First-principles data

| Compound | Symmetry | Functional | Theoretical energy band gap [eV] |
|---|---|---|---|
| Ag2TaHf3 | P4mm | r²SCAN | 0.00 |
| LiNbI2Br4 | P1 | HSEsol | 1.68 |